First-principles data

CaFe4O6 (Cmcm) by r2SCAN+U → a-axis electron effective mass 5.1 mₑ, electron effective mass along c 44 mₑ
FeIn2PuO8 (Cmmm, No. 65) by r2SCAN+U → electron effective mass along c 1.9 mₑ, a-axis electron effective mass 4.4 mₑ, electron effective mass along the b axis 6.0 mₑ
SrRuF6 (P-1, No. 2) by DFT (r2SCAN) → conduction-band effective mass at 15° from the a axis 4.8 mₑ, electron effective mass along a direction 20° from [011] 7.9 mₑ, electron effective mass along a direction 22° from [01−1] 11 mₑ
K2Cr3Cl2F6 (P21/c, No. 14) by r2SCAN+U → electron effective mass along c 1.8 mₑ, electron effective mass along the b axis 45 mₑ